Simulation summary

According to r2SCAN, BaPd2SnSb in P4/nmm has a Drude plasma energy ħΩ_p of 4.56 eV, an rms electron group velocity at E_F of 6.20 ×10⁵ m/s, a ρ_0λ product of 15.3 ×10⁻¹⁶ Ω m², an ω_p,min of 3.32 eV, a plasma frequency along the direction where it is highest of 5.07 eV and a product of bulk resistivity and mean free path (ρ_0λ) along the optimal axis of 12.6 ×10⁻¹⁶ Ω m².
At the r2SCAN level, TaFeB in P-62m shows a total magnetic moment per atom of 0.11 μB per atom.
According to r2SCAN, SrMgPd2In4 in Amm2 (remark: metallic, and in good metals electrons carry most of the heat) has a bulk/shear modulus ratio of 2.35, a longitudinal sound velocity v_L of 3.82 km s⁻¹, a v_t of 1.99 km s⁻¹, an average sound velocity of 2.23 km s⁻¹, a Debye temperature of 234 K and a minimum lattice thermal conductivity of 0.54 W/m·K.
According to PBEsol, Nb8Pt in Fmmm has a lowest zone-center optical phonon frequency (negative if imaginary) of 107.9 cm^-1.
At the r2SCAN+U level, MnCr2IrO8 in Cmmm shows a Mn 3d projected DOS at the Fermi level (states/eV per Mn atom) of 0.064, a Cr 3d projected DOS at the Fermi level (states/eV per Cr atom) of 0.50, an Ir 5d projected DOS at the Fermi level (states/eV per Ir atom) of 0.33 and an O 2p projected DOS at the Fermi level (states/eV per O atom) of 0.19.
At the HSE06 + SOC level, conduction electrons in Cs2TlBiF6 in Fm-3m shows an absolute Seebeck coefficient S(T = 300 K) at doping level N = 1e+18 cm⁻³ of -389 uV/K, an absolute Seebeck coefficient S(T = 300 K) at doping level N = 1e+19 cm⁻³ of -200 uV/K and an absolute Seebeck coefficient S(T = 300 K) at doping level N = 1e+20 cm⁻³ of -64 uV/K.
At the PBEsol level, Sc3GaO in Pm-3m (on the lattice of Sc3AlO) shows a lowest zone-center optical phonon frequency (negative if imaginary) of 140.9 cm^-1.
According to r2SCAN, Ir6GaAl5 in Cmmm has a density of states at the Fermi energy of 0.20 per eV per atom.
At the r2SCAN+rVV10 level, C10H6N2O4S2 in P2_1/c shows an average Bader volume of C of 7.9 Å^3, an average Bader volume of H of 6.5 Å^3, an average Bader volume of O of 18.1 Å^3, an average Bader volume of N of 11.1 Å^3 and an average Bader volume of S of 24.3 Å^3.
At the r2SCAN with HSE06 band edges level, the point defect Ru_C in 4H-silicon carbide (site 2a at 0 0 0.19) shows a (0/-) acceptor level above the valence band of 2.95 eV, a (0/-) acceptor level below the conduction band of 0.19 eV, a (-/2-) double acceptor level above the valence band of 3.05 eV and a (-/2-) double acceptor level below the conduction band of 0.09 eV.
According to HISS, LaAg2SnGe in I4mm has an average volume per atom of 22.7 A^3/atom.
According to HSE06 + SOC, Na2AuSb in Cmcm has an intrinsic a-axis conductivity normalised by the relaxation time τ at 300 K of 3.1e-05 ×10¹⁸ per Ω m s, an intrinsic a-axis conductivity normalised by the relaxation time τ at 600 K of 0.015 ×10¹⁸ per Ω m s, an intrinsic a-axis conductivity normalised by the relaxation time τ at 900 K of 0.15 ×10¹⁸ per Ω m s, a σ_bb/τ at zero doping and T = 300 K of 1.4e-05 ×10¹⁸ per Ω m s, a σ_bb/τ at zero doping and T = 600 K of 0.010 ×10¹⁸ per Ω m s and a σ_bb/τ at zero doping and T = 900 K of 0.15 ×10¹⁸ per Ω m s.
According to HSE06 + SOC, conduction electrons in CdAlBiTe in R3m has an absolute Seebeck coefficient S(T = 300 K) at doping level N = 1e+18 cm⁻³ of -71 uV/K and an absolute Seebeck coefficient S(T = 300 K) at doping level N = 1e+19 cm⁻³ of -34 uV/K.
According to r2SCAN+rVV10 shifted to the HSE06 gap, SrAu2SnS4 in I222 has a theoretical absorption edge offset above E_g of 1.18 eV, a direct absorption edge (α = 10 μm⁻¹) of 2.96 eV, an α at 589 nm (direct transitions only) of 0.078 per μm and a maximum theoretical PV efficiency for a 0.5-micrometer-thick absorber (direct absorption only) of 6.1 %.
At the r2SCAN level, CeAu2P2 in I4/mmm shows an average volume per atom of 18.9 A^3/atom.
At the r2SCAN+rVV10 level, Sr5As3 in P6_3/mcm shows a distance to the convex hull of 0.0 meV/atom, a cohesive energy of 3.66 eV/atom and a crystal density of 4.39 g cm⁻³.